monoclinic HfSn₃O₈ [P2] by r2SCAN → unit cell volume (12 atoms) 143.7 Å³, volume per atom 11.98 Å³
cubic TaNiCo₄ [F4̄3m] by MACE-MPA-0 (machine-learned potential) → unit cell volume 289.8 Å³, number of atoms in the cell 24
trigonal BaSrAg₂P₂ [P3̄m1] by B3PW91 → unit cell volume 149.7 Å³, number of formula units Z 1, volume per atom 24.95 Å³
hexagonal ZrTi₃B₈ [P6/mmm] by r2SCAN → volume of the unit cell 108.0 Å³, number of formula units Z 1
4H-SiC [P63mc] by GFN1-xTB (tight binding) → volume of the unit cell (Z = 4) 90.36 Å³
rhombohedral Y₃Pd₂Ga₇ [R3̄m] by PBEsol → unit cell volume (hexagonal axes, Z = 3) 645.6 Å³, volume per atom 17.93 Å³
tetragonal BPSe₄ [I4̄] by PBEsol → unit-cell volume (Z = 2) 267.9 Å³
rhombohedral tetraaluminium tricarbide by r2SCAN → unit-cell volume (hexagonal axes) 239.8 Å³, number of formula units Z 3, volume per atom 11.42 Å³
AgCuSnTe3 [P21/m] by SevenNet-l3i5 (machine-learned potential) → unit-cell volume (Z = 2) 325.4 Å³
rhombohedral KSbF₆ (potassium antimony hexafluoride) [R3̄] by r2SCAN → cell volume (hexagonal axes, 24 atoms) 435.6 Å³
tetragonal ScCr₂Zn [P4mm] by r2SCAN → volume of the unit cell (16 atoms) 253.1 Å³, volume per atom 15.82 Å³
orthorhombic HgTe (mercury(II) telluride) [Pmmn] by PBEsol → unit-cell volume (Z = 6) 450.6 Å³
orthorhombic CoNiCu₃ [Imm2] by SevenNet-l3i5 (machine-learned potential) → cell volume 113.4 Å³, number of formula units Z 2, volume per atom 11.34 Å³
rhombohedral InAl₄PSb₄ [R3m] by MACE-MPA-0 (machine-learned potential) → unit-cell volume (hexagonal axes) 866.7 Å³, number of atoms in the cell 30
orthorhombic Ga₂Al₂AsP₃ [Fmm2] by PW91 → volume of the conventional unit cell 693.3 Å³, number of formula units Z 4
monoclinic Sc₅YN₆ [C2/m] by PET-MAD-S 1.6 (machine-learned potential) → conventional cell volume 284.5 Å³, number of atoms in the cell 24
SmDyNCl3 [C2/m] by r2SCAN+rVV10 → unit-cell volume 546.7 Å³, number of formula units Z 4, volume per atom 22.78 Å³
monoclinic Bi₃Te₂Se₂ [C2/m] by r2SCAN → cell volume 474.6 Å³, number of formula units Z 2, volume per atom 33.90 Å³
ZrSiO4 [F-43m] by SCAN → conventional cell volume (24 atoms) 557.7 Å³
monoclinic Li₂O (dilithium oxide) [P2/m] by r2SCANh → conventional cell volume (9 atoms) 74.07 Å³, volume per atom 8.230 Å³
tetragonal MnNi₂P₂ [I4/mmm] by r2SCAN+rVV10 → unit cell volume 126.0 Å³, number of formula units Z 2, volume per atom 12.60 Å³
PtCoNi6 [R-3m] by SevenNet-l3i5 (machine-learned potential) → cell volume V (hexagonal axes) 274.8 Å³, number of atoms in the cell 24
fluorite-type PtSn₂ by PBEsol → unit-cell volume 269.9 Å³, number of formula units Z 4, volume per atom 22.49 Å³
orthorhombic CaAgZn₂ [Cmcm] by r2SCAN → unit-cell volume (16 atoms) 315.4 Å³
monoclinic KIn₂PuCl₆ [C2] by r2SCAN+U → volume of the unit cell (Z = 2) 687.2 Å³
4H-germanium by PBE → unit-cell volume 190.8 Å³, number of atoms in the cell 8, volume per atom 23.85 Å³
trigonal Zr₂SSe₂Te [P3m1] by HSE06+D3(BJ) → volume of the conventional unit cell (6 atoms) 145.1 Å³, volume per atom 24.18 Å³
thortveitite (scandium pyrosilicate) by PBEsol → cell volume (Z = 2) 253.0 Å³
orthorhombic DyWO₄ [Cmmm] by r2SCAN → conventional cell volume 157.0 Å³, number of atoms in the cell 12
monoclinic CuAuS₂ [C2/m] by r2SCANh → unit cell volume (8 atoms) 165.8 Å³
rhombohedral Na₂MgC₂O₆ [R3̄] by r2SCAN → conventional cell volume (hexagonal axes) 339.7 Å³, number of atoms in the cell 33
PdSi [P4/nmm] by r2SCAN → unit cell volume 56.89 Å³, number of formula units Z 2